Computed values

AgLaCs2I6, thin film exposing the (10-10) face, ≈7 Å thick, I → Cl substitution at the outermost I sites by HSEsol -> electron affinity χ 1.91 eV
trigonal AlYMgGe2 (11-20) surface in No. 156, 8.5 Å thick layer by LDA -> surface electron affinity χ 3.89 eV
monoclinic NbAlO4 (0 1 0) surface in No. 15, 5.0 Å thick layer by SOGGA -> surface electron affinity χ 3.39 eV
gamma′-GaSe in R-3m, sheet, 2 layers by HSE06+D3 -> surface electron affinity χ 3.61 eV [observed: GaSe (phase not stated): surface electron affinity 3.35 eV]
monoclinic ordered Sr0.5Ca0.5O2 (1 0 0) surface in No. 5, terminated by a half-occupied layer of O, with O beneath, from the bulk band edges by HSE06 -> surface electron affinity χ 1.63 eV
AgInHfS3 in Cmcm, (010) surface, 22.5 Å film by r2SCAN -> surface electron affinity χ 4.47 eV
β-Si3N4 (0001) surface, Si3N4-terminated, with Si3N4 beneath, from the bulk band edges by HSE06 -> surface electron affinity χ 0.94 eV [observed: Si3N4 (amorphous): surface electron affinity 2.1 eV]
monoclinic UB2O6 in No. 5, free-standing 2D crystal, 3L by mBEEF -> surface electron affinity χ 5.96 eV
tetragonal AuCuCs2I6 (1 0 0) surface in No. 139, 16.1 Å thick layer by HSE06 -> surface electron affinity χ 4.79 eV
orthorhombic BeCd2O3 (1 1 0) surface in No. 36, O-terminated, with Cd beneath, from the bulk band edges by r2SCAN -> surface electron affinity χ 4.40 eV
skutterudite Co2Ge3S3 (11-20) surface, terminated by a half-occupied layer of S, with Ge beneath, from the bulk band edges by r2SCAN -> surface electron affinity χ 4.01 eV
rhombohedral NiSrF6 (11-20) surface in No. 166, 10.7 Å thick layer by r2SCAN+rVV10 -> surface electron affinity χ 7.55 eV
tetragonal Bi2DyO4Br (1 0 2) surface in No. 123, O-terminated, with O and Bi beneath, from the bulk band edges by r2SCAN (remark: 4f levels left out) -> surface electron affinity χ 4.15 eV
monoclinic ordered Ga0.75Al0.25N (0 1 1) surface in No. 6, Ga2N2-terminated, with GaAlN2 beneath, from the bulk band edges by r2SCAN -> surface electron affinity χ 3.14 eV
rhombohedral Sr6ScGaB6O18 (11-20) surface in No. 148, SrO-terminated, with Sr beneath, from the bulk band edges by HSE06 -> surface electron affinity χ -1.62 eV
rhombohedral IrSr3O6 (11-20) surface in No. 148, terminated by O (out of SrO2), with 2 Sr beneath, from the bulk band edges by HSE06 -> surface electron affinity χ 2.50 eV
tetragonal ordered Mg0.2Cd0.8O (1 1 0) surface in No. 139, 9.3 Å thick layer by HSE03 -> surface electron affinity χ 4.05 eV
triclinic KSb2PO12S2 (0 1 0) surface in No. 2, terminated by a half-occupied layer of O, with a half-occupied layer of O and OS beneath, from the bulk band edges by HSE06 -> surface electron affinity χ 2.82 eV
zircon-type VScO4 (1 1 0) surface in No. 141, 12.0 Å thick layer by r2SCAN -> surface electron affinity χ 5.20 eV
rhombohedral TiMgF6 (11-20) surface in No. 148, terminated by a half-occupied layer of F, with a half-occupied layer of F and F beneath, from the bulk band edges by HSE06 -> surface electron affinity χ 4.87 eV
cubic CaSrSi (1 1 0) surface in No. 216, 10.4 Å thick layer by PBEsol -> surface electron affinity χ 2.72 eV
AgMgF3 in R-3c, (11-20) surface, ending in 2 F over F, from the bulk band edges by r2SCAN -> surface electron affinity χ 4.21 eV
tetragonal CrBr2 (0 0 1) surface in No. 136, 7.5 Å thick layer by r2SCAN -> surface electron affinity χ 5.24 eV
InAl3Sb4 in P-43m, (110) surface, ending in Al2Sb2 over InAlSb2, from the bulk band edges by r2SCAN+rVV10 -> surface electron affinity χ 3.85 eV
β-Mg2P2O7 in C2/m, (11-1) surface, ending in half a plane of O over half a plane of O and P, from the bulk band edges by r2SCAN -> surface electron affinity χ 2.92 eV
orthorhombic Ti2Ag2P2S11 (1 0 1) surface in No. 62, terminated by 2 S, with AgS beneath, from the bulk band edges by r2SCAN+rVV10 -> surface electron affinity χ 5.05 eV
delafossite AlAgO2 (01-12) surface in No. 166, O-terminated, with AgAl beneath, from the bulk band edges by HSE06 -> surface electron affinity χ 3.38 eV
trigonal SnPbMgS3 (11-20) surface in No. 156, 4.0 Å thick layer by HSE06 -> surface electron affinity χ 2.46 eV
orthorhombic CdAg2SiSe2S2 (0 1 0) surface in No. 42, terminated by a half-occupied layer of Ag, with Se beneath, from the bulk band edges by r2SCAN -> surface electron affinity χ 4.86 eV
double perovskite CdBa2TeO6 (1 1 0) surface, 5.9 Å thick layer by r2SCAN+D3(BJ)-ATM -> surface electron affinity χ 4.30 eV
orthorhombic Cs3AsSe4 (0 1 1) surface in No. 62, Se-terminated, with Cs beneath, from the bulk band edges by r2SCAN+rVV10 -> surface electron affinity χ 3.11 eV
Sr2ZnO3 in C2/c, (001) surface, 5.9 Å film by r2SCAN -> surface electron affinity χ 2.16 eV